Computed values

| compound | symmetry | theory | result |
|---|---|---|---|
| SrLaBi2S6 | P21/c | r2SCAN+rVV10 | electron mass (at 6° from the normal to the bc plane) 0.19 m_e; electron mass (at 6° from c) 1.7 m_e; electron mass (along b) 18 m_e |
| triclinic Cs₂NaIF₆ | P1̄, triclinic | r2SCAN | electron mass (at 11° from [01−1]) 2.9 m_e; electron mass (at 20° from [1−10]) 3.1 m_e; electron mass (at 8° from [111]) 9.7 m_e |
| ZrSnCl6 | R-3 | r2SCAN+rVV10 | electron mass (in the ab plane) 0.97 m_e; electron mass (along c) 0.65 m_e |
| C17H16N4S | P-1 | r2SCAN+rVV10 | electron mass (at 5° from b) 1.6 m_e; electron mass (at 28° from [1−11]) 5.9 m_e; electron mass (at 16° from the normal to the ab plane) 25 m_e |
| monoclinic Ag₂SeO₃ | P2₁/c, monoclinic | r2SCAN | electron mass (along b) 0.81 m_e; electron mass (at 13° from [101]) 0.88 m_e; electron mass (at 7° from [10−1]) 1.3 m_e |
| rhombohedral Sc₂Se₃ | R3̄, rhombohedral | r2SCAN | electron mass (in the ab plane) 0.95 m_e; electron mass (along c) 3.5 m_e |
| MgPtIrO6 | P-31c | r2SCAN | electron mass (in the ab plane) 6.8 m_e; electron mass (along c) 5.6 m_e |
| CsSnI₂Br perovskite | P4/mmm, tetragonal | r2SCAN+rVV10 | electron mass (in the ab plane) 0.12 m_e; electron mass (along c) 0.92 m_e |
| SrCa3Ge2 | Pmc21 | r2SCAN | electron mass (along a) 0.13 m_e; electron mass (along b) 0.64 m_e; electron mass (along c) 0.70 m_e |
| monoclinic LiBa₃IrO₆ | C2/c, monoclinic | r2SCAN | electron mass (normal to the ab plane) 8.7 m_e; electron mass (along b) 11 m_e; electron mass (along a) 24 m_e |
| monoclinic NaLaSiS₄ | P2₁, monoclinic | r2SCAN | electron mass (along b) 1.5 m_e; electron mass (at 15° from [10−1]) 2.1 m_e; electron mass (at 3° from [101]) 4.2 m_e |
| tetragonal FrCa₂Ta₃O₁₀ | P4/mmm, tetragonal | r2SCAN | electron mass (in the ab plane) 0.30 m_e |
| huntite-type CeFe₃(BO₃)₄ | - | r2SCAN+U | electron mass (in the ab plane) 36 m_e |
| trigonal SmCrTeO₆ | P3̄1c, trigonal | r2SCAN+U | electron mass (in the ab plane) 0.88 m_e; electron mass (along c) 1.1 m_e |
| orthorhombic NaLiPbCl₄ | Imma, orthorhombic | r2SCAN+rVV10 | electron mass (along a) 0.48 m_e; electron mass (along b) 1.3 m_e; electron mass (along c) 2.3 m_e |
| monoclinic AgTi(SO₄)₂ | C2/m, monoclinic | r2SCAN+U | electron mass (along a) 9.0 m_e; electron mass (along b) 19 m_e |
| CaZrV2O7 | C2 | r2SCAN+U | electron mass (along b) 2.1 m_e; electron mass (at 3° from c) 2.3 m_e; electron mass (at 3° from the normal to the bc plane) 2.9 m_e |
| Cs2NaCrI6 | P-3m1 | r2SCAN+U+rVV10 | electron mass (in the ab plane) 1.4 m_e |
| triclinic La₃InCrS₇ | P1, triclinic | r2SCAN | electron mass (at 7° from [111]) 5.0 m_e; electron mass (at 3° from [01−1]) 9.1 m_e; electron mass (at 20° from [1−1−1]) 15 m_e |
| tetragonal LiAcPH | P4/nmm, tetragonal | r2SCAN | electron mass (in the ab plane) 0.24 m_e; electron mass (along c) 8.6 m_e |
| Cs2Rb3H5 | C2/m | r2SCAN+rVV10 | electron mass (along [10−1]) 0.51 m_e; electron mass (at 22° from [101]) 0.56 m_e; electron mass (along b) 0.59 m_e |
| tetragonal Li₂PbCl₄ | I4̄2d, tetragonal | r2SCAN | electron mass (in the ab plane) 0.73 m_e; electron mass (along c) 3.0 m_e |
| monoclinic K₃NaNp₂S₆ | C2/m, monoclinic | r2SCAN+rVV10 | electron mass (along a) 4.6 m_e |
| triclinic IrP₃O₉ | P1̄, triclinic | r2SCAN | electron mass (at 15° from [111]) 2.1 m_e; electron mass (at 18° from a) 3.5 m_e; electron mass (at 19° from b) 5.9 m_e |
| rhombohedral SrCrSn(PO₄)₃ | R3̄, rhombohedral | r2SCAN+U | electron mass (in the ab plane) 2.8 m_e; electron mass (along c) 2.0 m_e |
| YAlO3 | Cmcm | r2SCAN | electron mass (along b) 0.44 m_e; electron mass (along a) 0.44 m_e; electron mass (along c) 0.48 m_e |
| monoclinic K₃TlNp₂S₆ | C2/m, monoclinic | r2SCAN+rVV10 | electron mass (along b) 19 m_e; electron mass (at 17° from [101]) 34 m_e |
| monoclinic KHfO(AsO₄) | C2/c, monoclinic | r2SCAN | electron mass (along b) 0.46 m_e; electron mass (at 15° from the normal to the bc plane) 0.50 m_e; electron mass (at 15° from c) 0.71 m_e |
| Na3MoN3 | Cc | r2SCAN | electron mass (normal to the bc plane) 0.44 m_e; electron mass (along b) 1.5 m_e; electron mass (along c) 1.7 m_e |
| rhombohedral Li₃NdSe₃ | R3̄, rhombohedral | r2SCAN | electron mass (in the ab plane) 0.83 m_e; electron mass (along c) 3.4 m_e |
| C36H30Br2MnO2P2 | P1 | r2SCAN+rVV10 | electron mass (at 11° from b) 8.3 m_e; electron mass (at 13° from a) 13 m_e |
| triclinic BaBi₆O₄(AsO₄)₄ | P1̄, triclinic | r2SCAN | electron mass (at 13° from [10−1]) 0.74 m_e; electron mass (at 11° from [101]) 1.3 m_e; electron mass (at 11° from the normal to the ac plane) 3.0 m_e |